Simulation summary

orthorhombic PdCu5Zn2 [Pbam] was studied in DFT (r2SCAN), where its formation energy equals -0.2 eV per atom.
Within DFT (r2SCAN), rhombohedral PdAu6 [R-3m] is found to have a states at the Fermi level of 0.28 per eV per atom.
monoclinic Al3P2Sb [Cm] was studied in DFT (r2SCAN), where its lowest optical phonon at the zone centre (negative if imaginary) equals 62.07 cm⁻¹.
K2Li4SbAs [Pmm2] (+2.25% biaxial strain in the (001) plane, other dimensions held) was studied in DFT (r2SCAN), where its mean distance to the nearest neighbour equals 2.821 Å, its shortest distance from K to its first shell of neighbours equals 3.391 Å and its longest distance from K to its first shell of neighbours equals 3.851 Å.
Within DFT (r2SCAN), hexagonal BaSrPt8B2 [P6/mmm] is found to have a mean Bader basin volume (Ba) of 20.4 Å³, a mean Bader basin volume (Sr) of 17.9 Å³, a mean Bader basin volume (Pt) of 19.2 Å³ and a mean Bader basin volume (B) of 6.4 Å³.
the (131) B33 ZrPt surface was studied in DFT (r2SCAN), where its work function equals 3.8 eV.
monoclinic Y4Ge2SeS [P2/m] was studied in DFT (r2SCAN), where its band centre from the Fermi level (filled shells, Se 4p) equals -4.15 eV, its electrons per atom (filled shells, S 3p) equals 4.8 and its band centre from the Fermi level (filled shells, S 3p) equals -4.27 eV.
cubic ScCdPd4 [F-43m] was studied in DFT (r2SCAN), where its lowest optical phonon at the zone centre (negative if imaginary) equals -43.52 cm⁻¹.
Within DFT (r2SCAN), orthorhombic TaNi2B4 [Immm] is found to have a states at the Fermi level per eV per atom of its element (Ta 5d) of 0.33, a states at the Fermi level per eV per atom of its element (Ni 3d) of 0.73 and a states at the Fermi level per eV per atom of its element (B 2p) of 0.18.
Y3Mg3AgAu2 [P-62m] was studied in DFT (r2SCAN), where its bulk modulus equals 72 GPa.
trigonal Ga3AlSe3S [P3m1] (biaxially strained by +1.5% in the (0001) plane) was studied in rev-vdW-DF2, where its energy relative to the unstrained cell equals 3.347 meV/atom and its mean in-plane stress, positive in tension equals 1.599 GPa.
triclinic C14H14Cl2HgN2O [P-1] was studied in r²SCAN+rVV10, where its mean Bader basin volume (N) equals 13.1 Å³, its mean Bader basin volume (H) equals 6.4 Å³, its mean Bader basin volume (Hg) equals 23.3 Å³, its mean Bader basin volume (C) equals 10.0 Å³, its mean Bader basin volume (O) equals 14.5 Å³ and its mean Bader basin volume (Cl) equals 33.0 Å³.
Cr3Si-type Ta3Pt was studied in DFT (r2SCAN), where its colour CIELAB (L*) equals 83, its colour CIELAB (a*) equals 0.00 and its colour CIELAB (C*) equals 4.
Within DFT (r2SCAN), MoSi2-type Ti2Pd [I4/mmm] is found to have an absorption of a small sphere in water (400 to 700 nm) of 16 μm²/μm³ and an absorption of a small sphere in water (700 to 1350 nm) of 3.9 μm²/μm³.
Within r²SCAN+rVV10, monoclinic Cu2HgSnTe3S [Cm] is found to have a volume of 27 Å³ per atom.
monoclinic CsUV3O11 [P21/c] was studied in hybrid DFT (HSE06), where its computed least direct gap equals 3.38 eV, its computed band gap with spin-orbit coupling equals 3.21 eV and its computed least direct gap with spin-orbit coupling equals 3.21 eV.
Within DFT (r2SCAN), orthorhombic Ti4In2C [Pnnm] is found to have a volume of 17 Å³ per atom.
The point defect Sr_i in trigonal SrAs2O6 [P-31m] was studied in r²SCAN with HSE06 band edges (remark: further charges may be stable), where its transition level above valence band (+2/0) equals 3.81 eV and its transition level below conduction band (+2/0) equals 1.78 eV.
Within r²SCAN+rVV10, a copper(001) coating on Ta-terminated ditantalum nitride (0001) is found to have a work of separation of 4.41 J/m², a work of adhesion (at most twice the metal's surface energy) of 4.04 J/m², a contact angle of 0 degrees and a spacing of 1.99 Å.
rhombohedral Cd4SeS3 [R3m] was studied in r²SCAN + spin-orbit coupling, where its undoped Seebeck coefficient (600 K) equals -695 μV/K and its undoped Seebeck coefficient (900 K) equals -492 μV/K.
orthorhombic Mg2CdS3 [Fdd2] was studied in G₀W₀@r²SCAN (with r²SCAN's spin-orbit coupling added), where its computed least direct gap by G0W0 with spin-orbit coupling equals 4.23 eV and its computed excess of the least direct gap over the band gap by G0W0 with spin-orbit coupling equals 0.00 eV.
Within r²SCAN+U, monoclinic CaVP2O7 [P21/c] is found to have a volume of 12 Å³ per atom.
VSi2O6 [C2/c] was studied in r²SCAN+U, where its site moments (V) equals 0.79 μB.
triclinic C18H12F4MnN2O6 [P-1] was studied in r²SCAN+rVV10, where its site moments (Mn) equals 4.23 μB.